DFT results

fluorite-type PtGa₂ was studied in anisotropic Eliashberg theory in PBEsol, where its superconducting critical temperature T_c (anisotropic Migdal–Eliashberg) equals 1.9 K. In the lab, it shows a superconducting temperature of 1.8 K (CaF2 type). tetragonal Rh₃PtP₂ [P4̄m2, #115] was studied in anisotropic Eliashberg theory in PBEsol, where its superconducting critical temperature T_c (anisotropic Migdal–Eliashberg) equals 0.0 K. Within anisotropic Eliashberg theory in PBEsol, Ta4Cu3 [P6/mmm] is found to have a superconducting critical temperature T_c (anisotropic Migdal–Eliashberg) of 1.8 K. Within anisotropic Eliashberg theory in PBEsol, cubic NbRe [Pm3̄m, #221] is found to have a superconducting critical temperature T_c (anisotropic Migdal–Eliashberg) of 0.0 K. In the lab, NbRe (D8_b (sigma, FeCr type), P42/mnm) shows a superconducting temperature of 3.8 K.